Calculated properties

Al [P-3m1] | DFT-r2SCAN | ΔEf: 0.1 eV/atom